Crystal & Space group & Theory & Remark & Result \\
\hline
Ca2Sc2O5 & #11 & r²SCAN & - & conventional cell volume 886.3 Å³; number of atoms in the cell 72 \\
Ta2CSeTe & Cm & BEEF-vdW & - & cell volume 191.4 Å³; number of atoms in the cell 10; volume per atom 19.14 Å³ \\
TiNb2Pt & Ama2 & optB88-vdW & - & unit cell volume 271.1 Å³; number of atoms in the cell 16; volume per atom 16.95 Å³ \\
La2Ti2O7 & Cmc21 & SevenNet-0 (machine-learned potential) & - & cell volume V (44 atoms) 575.0 Å³; volume per atom 13.07 Å³ \\
K2MgF4 & #139 & PET-MAD-S 1.6 (machine-learned potential) & - & volume of the unit cell 205.3 Å³; number of formula units Z 2; volume per atom 14.67 Å³ \\
CdHg2ZnS2Se2 & #25 & GGA-PBEsol & - & cell volume V 202.2 Å³; number of atoms in the cell 8 \\
Co2SO6 & P42/mnm & PBE+U & - & conventional cell volume (Z = 2) 164.2 Å³ \\
W6NiGa & #200 & r²SCAN & - & unit cell volume 120.2 Å³; number of formula units Z 1 \\
Cu3Au-type HfRh3 & - & LDA & - & unit cell volume 57.67 Å³; number of formula units Z 1 \\
PbSnO3 & #161 & GGA-PBEsol & - & unit-cell volume (hexagonal axes, Z = 6) 406.9 Å³; volume per atom 13.56 Å³ \\
IrNi4CuAl4 & #8 & GGA-PBEsol & - & conventional cell volume 239.7 Å³; number of atoms in the cell 20 \\
Ni12MgSi3 & #123 & HSE06 & doubtful & volume of the conventional unit cell (Z = 1) 175.4 Å³; volume per atom 10.96 Å³ \\
Ta2TiMoSi4 & #25 & HSE06 & - & unit cell volume 121.5 Å³; number of atoms in the cell 8; volume per atom 15.19 Å³ \\
Mg8SeSTe6 & #6 & PET-MAD-S 1.6+D3(BJ) (machine-learned potential) & - & unit-cell volume 489.6 Å³; number of formula units Z 1 \\
Hf3NiCu2Ga3 & #189 & r²SCAN & - & volume of the conventional unit cell (Z = 1) 139.9 Å³; volume per atom 15.54 Å³ \\
4H-ZnSe & - & GGA-PBEsol & - & unit cell volume (8 atoms) 179.3 Å³ \\